Simulation summary

Pb4Te3S (#221) was studied in DFT (PBE), where its unit cell volume equals 272.0 Å³ and its number of atoms in the cell equals 8.